Computed values

Formula, Symmetry, Theory, Result
Sr3Tc2O8, "R-3m, no. 166", PBEsol, "unit cell volume (hexagonal axes, 39 atoms) 570.9 Å³"
CsH2PO4, "P21/m, no. 11", PBE0, conventional cell volume (16 atoms) 240.2 Å³
BaSrLaO3, C2/c, MACE-MPA-0 (machine-learned potential), volume of the conventional unit cell (24 atoms) 465.9 Å³; volume per atom 19.41 Å³
Ba2Cu3AgO4, "C2/m, no. 12", HSE06, cell volume V 344.6 Å³; number of formula units Z 2
Ca2NH, "Fd-3m, no. 227", vdW-DF3-opt2, unit-cell volume (Z = 16) 998.4 Å³
PtSbSe, "Pmn21, no. 31", r2SCAN, cell volume V (Z = 2) 135.7 Å³; volume per atom 22.61 Å³
Y3AuZn2, "P4/mmm, no. 123", MACE-MPA-0 (machine-learned potential), volume of the conventional unit cell (Z = 1) 138.8 Å³
NbTaV, "Imma, no. 74", PBEsol, conventional cell volume (Z = 4) 199.0 Å³